RaPbF6 (R-3) | DFT-r2SCAN | stiffness matrix element C<sub>15</sub>: -0.5 GPa
IrMg<sub>4</sub>La (Pmma) | DFT-r2SCAN | Re ε<sub>r</sub> at 633 nm wavelength: -9.2 | imaginary part of the dielectric function at 633 nm: 14
half-Heusler SnRhTa | PET-MAD-S 1.6+D3(BJ) (machine-learned potential) | lowest optical phonon frequency at Γ (imaginary shown as negative): 168.5 1/cm | lattice thermal conductivity (κ<sub>xx</sub> + κ<sub>yy</sub> + κ<sub>zz</sub>)/3 at 300 K: 21.43 W/m·K | isotropic average of the lattice thermal conductivity tensor at 300 K in the absence of isotopic disorder: 21.83 W/m·K
RuGa2 (P4/mmm) | PET-MAD-S 1.6 (machine-learned potential) | volume: 16.8 Å³ per atom
C<sub>15</sub>H<sub>8</sub>ClNO<sub>2</sub> (P-1) | r2SCAN+rVV10 | bulk modulus B<sub>0</sub>: 13 GPa
LiCo(SO4)F (P-1) | r2SCAN+U | stiffness matrix element C<sub>24</sub>: 9.7 GPa | stiffness matrix element C<sub>25</sub>: 1.7 GPa | stiffness matrix element C<sub>26</sub>: -11.9 GPa | stiffness matrix element C<sub>34</sub>: -1.9 GPa | stiffness matrix element C<sub>35</sub>: -6.1 GPa | stiffness matrix element C<sub>36</sub>: -2.1 GPa
PdCoO<sub>2</sub>(01-12)/c-BN(110) | r2SCAN+rVV10 (remark: this method failed a lab check: work of separation) | separation work: 0.979 J/m^2
AuCu<sub>6</sub>Pd (P-6m2) | DFT-r2SCAN | principal component of the electric field gradient at the palladium site: 0.86 ×10²¹ V/m² | Pd-site field-gradient asymmetry parameter: 0.00 | absolute value of the nuclear quadrupole coupling constant of palladium: 13.7 MHz | Pd NQR frequency ν<sub>NQR</sub> (highest line): 4.12 MHz
C18H22I2N2O7 (C2) | DFT-HSE06 | calculated smallest valence-to-conduction band separation at the same k-point: 4.75 eV | calculated E<sub>g</sub> (with SOC): 4.65 eV | calculated E<sub>g</sub>^dir (with SOC): 4.72 eV
aluminium monoxycarbide (R-3m) | r2SCAN + SOC (remark: The undoped crystal's own electrons and holes change the coefficient by 10 μV/K or more up to 10¹⁸ per cm³ at 900 K, and the second set's often at heavier doping and lower temperature too. Those values hang on the gap, and on giving electrons and holes the same relaxation time. r2SCAN usually makes a gap too narrow. HSE06 gives these bands a gap of 1.76 eV) | relaxation-time-normalized electrical conductivity of the undoped crystal parallel to the a axis at 900 K: 0.0046 ×10¹⁸ per Ω m s | c-axis electrical conductivity per relaxation time σ/τ of the undoped material at 900 K: 0.0050 ×10¹⁸ per Ω m s
Fe<sub>3</sub>MnTe<sub>4</sub> (Cm) | DFT-r2SCAN | m<sub>e</sub>* (⊥ ab): 1.2 m_e | conduction-band effective mass along b: 4.2 m_e | m<sub>e</sub>*[100]: 17 m_e
Mg2TaN3 (C2/c), holes | HSE06 + SOC | Seebeck coefficient (1e+18 cm⁻³ doping, 600 K): 536 μV/K | Seebeck coefficient (1e+19 cm⁻³ doping, 600 K): 339 μV/K | Seebeck coefficient (1e+20 cm⁻³ doping, 600 K): 158 μV/K | Seebeck coefficient (1e+21 cm⁻³ doping, 600 K): 67 μV/K